Computed values

Calculations on a-Tb2O3 on top of GaN with r²SCAN (remark: a learned potential made the glass) yield a gate insulator density ρ_ins of 7.695 g/cc and an optical dielectric constant of the insulator of 3.812.
Calculations on a-Ta0.8Y0.2O1.4N0.6 on top of GaN with r²SCAN (remark: a learned potential made the glass) yield a gate insulator density ρ_ins of 7.466 g/cc and an optical dielectric constant of the insulator of 4.945.
With r²SCAN, we obtain for amorphous B2Sr2O5 on GaN (remark: a learned potential made the glass) a gate insulator density ρ_ins of 3.361 g/cc and an optical dielectric constant of the insulator of 2.553.
Calculations on a-Y0.8Si0.2O1.6 on top of 1L WSe2 with r²SCAN (remark: a learned potential made the glass; this method failed its lab check) yield a gate insulator density ρ_ins of 4.620 g/cc and an optical dielectric constant of the insulator of 3.504.